Computed values

[PBE] Cs2CuBiI6 (cesium copper bismuth iodide) in P4/mmm, #123: volume of the conventional unit cell (Z = 1) = 450.5 Å³, volume per atom = 45.05 Å³
[r2SCAN] V-Fe-Co-Ga compound VFeCo4Ga2 in R-3m, #166: unit cell volume (hexagonal axes, Z = 3) = 279.8 Å³, volume per atom = 11.66 Å³
[PBE] Gd3Si5B in P-62m, #189: unit-cell volume (9 atoms) = 162.3 Å³
[r2SCAN] GaCr3N2 (gallium chromium nitride) in Cmcm, #63: conventional cell volume (24 atoms) = 258.2 Å³, volume per atom = 10.76 Å³
[PET-OMat-S (machine-learned potential)] Cs2NaLi2Br5 in C2/m: unit-cell volume = 679.1 Å³, number of formula units Z = 2, volume per atom = 33.96 Å³
[r2SCAN] pyrochlore Y2Ge2O7 in Fd-3m: unit cell volume = 979.4 Å³, number of formula units Z = 8
[Stillinger-Weber (force field)] Zn2SSe in P3m1, #156: volume of the unit cell = 341.2 Å³, number of atoms in the cell = 16
[HSE03] CdInPd3Si in R3m: unit cell volume (hexagonal axes, 18 atoms) = 300.4 Å³